compound & space group & theory & magnetization M [Bohr magnetons per atom] \\
\hline
SiS3 & C2 & r2SCAN+rVV10 & 0.00 \\